Computed values

formula  symmetry  case  functional  result
Sc3Pt2Al  Immm, No. 71  -1% biaxial strain in the (001) plane  MACE-MPA-0 (machine-learned potential)  E_strain 2.011 meV per atom; avg. in-plane stress (+ = tension) -1.708 GPa
PtCu  C2, No. 5  -1.2% biaxial strain in the (100) plane  DFT-PBEsol  E_strain 5.084 meV per atom; avg. in-plane stress (+ = tension) -5.009 GPa
beta-Mg2V2O7  -  -1.5% biaxial strain in the (001) plane  PET-OMAD-S (machine-learned potential)  E_strain 3.009 meV per atom; avg. in-plane stress (+ = tension) -2.639 GPa
Fe4Pd3Ni  I4/mmm, No. 139  +0.8% biaxial strain in the (001) plane  EAM (force field)  E_strain 0.435 meV per atom; avg. in-plane stress (+ = tension) 0.618 GPa
α-GeTe  R3m, No. 160  -0.5% uniaxial strain along [1-100]  DFT-PBEsol  E_strain 0.160 meV per atom; uniaxial stress (tension positive) -0.390 GPa
Ta5Nb3  P4/mmm  +1.5% biaxial strain in the (001) plane  SevenNet-l3i5 (machine-learned potential)  E_strain 4.128 meV per atom; avg. in-plane stress (+ = tension) 2.364 GPa
LuZnPO  R-3m, No. 166  -0.8% uniaxial strain along [1-100]  MACE-MPA-0 (machine-learned potential)  E_strain 0.483 meV per atom; uniaxial stress (tension positive) -1.213 GPa
Li2CdGeSe2Te2  Fmm2, No. 42  +1% biaxial strain in the (010) plane  DFT-PBEsol  E_strain 0.951 meV per atom; avg. in-plane stress (+ = tension) 0.562 GPa
SnSi7  P-4m2, No. 115  -0.5% biaxial strain in the (001) plane  PET-MAD-S 1.6 (machine-learned potential)  E_strain 0.457 meV per atom; avg. in-plane stress (+ = tension) -0.677 GPa
CdZn2S3  I-4m2, No. 119  +1.5% biaxial strain in the (001) plane  DFT-r2SCAN  E_strain 2.052 meV per atom; avg. in-plane stress (+ = tension) 1.087 GPa
RhNiZnGa  F-43m, No. 216  +3.6% biaxial strain in the (110) plane  MACE-MPA-0 (machine-learned potential)  E_strain 23.31 meV per atom; avg. in-plane stress (+ = tension) 7.231 GPa
wolframite-type MgWO4  P2/c  +1.12% shear strain between [100] and [010]  DFT-r2SCAN  E_strain 0.187 meV per atom; shear stress 0.489 GPa
In3Ga4SbAs6  Cm, No. 8  +2% biaxial strain in the (001) plane, other dimensions held  DFT-PBEsol  E_strain 8.533 meV per atom; avg. in-plane stress (+ = tension) 2.676 GPa
Cu2CrSe4  I-42m, No. 121  +1% uniaxial strain along [001]  rev-vdW-DF2  E_strain 0.141 meV per atom; uniaxial stress (tension positive) 0.290 GPa
In2AlAsSb2  I-4m2, No. 119  +1.5% biaxial strain in the (001) plane  DFT-r2SCAN  E_strain 3.203 meV per atom; avg. in-plane stress (+ = tension) 1.090 GPa
Ta2NbRu  P4/mmm, No. 123  -1.5% biaxial strain in the (100) plane  PET-OMAD-S (machine-learned potential)  E_strain 7.067 meV per atom; avg. in-plane stress (+ = tension) -4.826 GPa
HgCd3Zn4Te8  R3m  +3.6% shear strain between [0001] and [1-100]  MACE-MPA-0 (machine-learned potential)  E_strain 1.779 meV per atom; shear stress 0.480 GPa
RbPbTlBr6  P312  +0.75% biaxial strain in the (11-20) plane  DFT-r2SCAN  E_strain 0.132 meV per atom; avg. in-plane stress (+ = tension) 0.070 GPa
Al2BP2As  I-4m2  -2.4% biaxial strain in the (001) plane  DFT-PBEsol  E_strain 11.08 meV per atom; avg. in-plane stress (+ = tension) -4.255 GPa
Li3NbS3Te  R3m, No. 160  +1% biaxial strain in the (0001) plane  DFT-r2SCAN  E_strain 0.302 meV per atom; avg. in-plane stress (+ = tension) 0.164 GPa
ZnSnP2  P-4m2, No. 115  -2% biaxial strain in the (001) plane  MS2  E_strain 6.813 meV per atom; avg. in-plane stress (+ = tension) -2.242 GPa
CoPtCu5  Cm, No. 8  +2% biaxial strain in the (001) plane  EAM (force field)  E_strain 7.079 meV per atom; avg. in-plane stress (+ = tension) 4.591 GPa
BaMgAgGa  R3m, No. 160  +3.6% uniaxial strain along [0001], other dimensions held  PET-OMAD-S (machine-learned potential)  E_strain 4.567 meV per atom; uniaxial stress (tension positive) 1.459 GPa
Sc2Cu2Al2InSn  Cmmm, No. 65  +2.25% biaxial strain in the (100) plane  PET-MAD-S 1.6 (machine-learned potential)  E_strain 7.384 meV per atom; avg. in-plane stress (+ = tension) 2.814 GPa